{"compound": "NaSb", "space_group": "P2₁/c", "method": "perturbation theory (r²SCAN)", "clamped-ion permittivity ε∞ used for AMSET transport calculations": 10.6}
{"compound": "Ca₃PbSe₄", "space_group": "Pm-3m", "method": "perturbation theory (r²SCAN)", "clamped-ion permittivity ε∞ used for AMSET transport calculations": 7.9}
{"compound": "ilmenite-type TiSnO3", "space_group": "R-3", "method": "perturbation theory (r²SCAN)", "clamped-ion permittivity ε∞ used for AMSET transport calculations": 5.7}
{"compound": "BiSbTe₃", "space_group": "P2₁/m", "system": "temperature: 600, bands: hse06, carriers: holes, doping: 19", "method": "perturbation theory (r²SCAN)", "clamped-ion permittivity ε∞ used for AMSET transport calculations": 28.7}
{"compound": "SiSe", "space_group": "P2₁/c", "system": "temperature: 600, bands: hse06, carriers: holes, doping: 19", "method": "perturbation theory (r²SCAN)", "clamped-ion permittivity ε∞ used for AMSET transport calculations": 6.6}
{"compound": "LiBC", "space_group": "P6₃/mmc", "method": "perturbation theory (r²SCAN)", "clamped-ion permittivity ε∞ used for AMSET transport calculations": 10.2}
{"compound": "LN-type ZnTiO₃", "method": "perturbation theory (r²SCAN+U)", "clamped-ion permittivity ε∞ used for AMSET transport calculations": 5.5}
{"compound": "Ta₂S₉", "space_group": "P-1", "method": "perturbation theory (r²SCAN)", "clamped-ion permittivity ε∞ used for AMSET transport calculations": 6.6}